Task: estimate the hybrid DFT (HSE06) result for Sr2Mn2SnO8 in C2/m.
Answer: ion-clamped dielectric constant 4.23, refractive index (RI) 2.06, birefringence Δn 0.384, electronic zero-frequency reflectivity R(0) 0.120 and electronic contribution to the polarizability 21.5 Å³ per formula unit

Q: What does r2SCAN+D3(BJ) give for Ga4Al4TeSe7 in P3m1, trigonal (-1% uniaxial strain along [11-20])?
A: The lowest zone-center optical phonon frequency (negative if imaginary) is 12.80 1/cm.